DFT results

With GGA-PBEsol, we obtain for BaRh2Sn (P63/mmc) a volume of the conventional unit cell of 196.5 Å³ and a number of formula units Z of 2. With r2SCAN+rVV10, we obtain for KTh2N3 (P-3m1) a volume of the conventional unit cell of 113.5 Å³, a number of atoms in the cell of 6 and a volume per atom of 18.91 Å³. Calculations on ordered chalcopyrite SnZnP2 with LDA yield a volume of the conventional unit cell of 351.5 Å³ and a number of formula units Z of 4. With GGA-PBE, we obtain for IrLaSi3 (I4mm) a volume of the conventional unit cell of 182.8 Å³ and a number of formula units Z of 2. With GGA-PBEsol, we obtain for B2 InPd a volume of the conventional unit cell of 34.14 Å³, a number of formula units Z of 1 and a volume per atom of 17.07 Å³. Calculations on Sr2Ir5B4 (Fmmm) with r²SCAN yield a volume of the conventional unit cell (Z = 4) of 634.9 Å³. With r²SCAN, we obtain for BiPd6Ba12 (Im-3) a volume of the conventional unit cell of 1491 Å³, a number of atoms in the cell of 38 and a volume per atom of 39.24 Å³. Calculations on RuIn2O6 (P2/c) with r²SCAN yield a volume of the conventional unit cell of 411.5 Å³, a number of atoms in the cell of 36 and a volume per atom of 11.43 Å³. With r²SCAN, we obtain for Ge6O (P-31m) a volume of the conventional unit cell (7 atoms) of 121.3 Å³ and a volume per atom of 17.33 Å³. Calculations on Sn4Au2Pd (P-1) with PET-OMAD-S (machine-learned potential) yield a volume of the conventional unit cell of 157.5 Å³ and a number of formula units Z of 1. With r²SCAN, we obtain for InHf4C3 (P6_3/mmc) a volume of the conventional unit cell of 240.0 Å³, a number of atoms in the cell of 16 and a volume per atom of 15.00 Å³. Calculations on Al7Au3Ca (R-3c) with r²SCAN yield a volume of the conventional unit cell (hexagonal axes) of 1192 Å³ and a number of atoms in the cell of 66. With PET-OMAD-S (machine-learned potential), we obtain for B2 AlPt (Pm-3m) a volume of the conventional unit cell of 28.67 Å³, a number of atoms in the cell of 2 and a volume per atom of 14.33 Å³. With r²SCAN, we obtain for SnCa3 (Pnma) a volume of the conventional unit cell of 509.4 Å³, a number of formula units Z of 4 and a volume per atom of 31.84 Å³. Calculations on Ba2NbMoO6 (Fm-3m) with r²SCAN yield a volume of the conventional unit cell of 549.6 Å³ and a number of formula units Z of 4. Calculations on ZrSc3B2C4 (Amm2) with r²SCAN yield a volume of the conventional unit cell (Z = 2) of 238.2 Å³ and a volume per atom of 11.91 Å³.